DFT results

We ran DFT-PBEsol on Ti3Rh2Cu2Al (space group Pmm2) (on the lattice of Ti3Co2Cu2Al) and found that its mean nearest-neighbour (NN) spacing is 2.463 Å and its average nearest-neighbor distance at the 14-coordinate Rh site is 2.738 Å.

When the (001) surface of CrCu8 (space group I4/mmm) (5.4 Å film) is calculated with DFT (r2SCAN), the mean nearest-neighbour (NN) spacing is 2.499 Å, the slab thickness between the outermost nuclei is 3.989 Å and the minimum interatomic distance is 2.469 Å.

When SnMg2GeAs4 (space group I-4, tetragonal) (keeping the Cd2SnGeAs4 lattice) is calculated with DFT (r2SCAN), the mean nearest-neighbour (NN) spacing is 2.526 Å and the average nearest-neighbor distance at the 4-coordinate Mg site is 2.643 Å.

When a Cu3Ni2Mg(0001) slab (space group R-3m, rhombohedral) (slab thickness = 18.8 Å) is calculated with DFT (r2SCAN), the mean nearest-neighbour (NN) spacing is 2.487 Å, the slab thickness between the outermost nuclei is 17.49 Å and the minimum interatomic distance is 2.429 Å.

We ran DFT (r2SCAN) on CdAu2GeSe2Te2 (space group Fmm2, orthorhombic) (keeping the Ag2CdGeSe2Te2 lattice) and found that its mean nearest-neighbour (NN) spacing is 2.577 Å and its average nearest-neighbor distance at the 4-coordinate Au site is 2.676 Å.

We ran DFT (r2SCAN) on SnHgSTe (space group I-4m2, tetragonal) (keeping the PbSnSTe lattice) and found that its mean nearest-neighbour (NN) spacing is 2.899 Å and its average nearest-neighbor distance at the 6-coordinate Hg site is 3.106 Å.

When NbSrNO2 (space group P4mm, tetragonal) (+1.5% shear, axes [100] and [001]) is calculated with DFT (r2SCAN), the mean nearest-neighbour (NN) spacing is 2.048 Å, the shortest N–neighbor distance in the first coordination shell is 1.800 Å and the longest N bond length in the first coordination shell is 1.800 Å.

We ran DFT (r2SCAN) on CrB (space group Cmcm) (+4.5% shear strain between [001] and [100]) and found that its mean nearest-neighbour (NN) spacing is 1.935 Å, its shortest B–neighbor distance in the first coordination shell is 1.768 Å and its longest B bond length in the first coordination shell is 1.768 Å.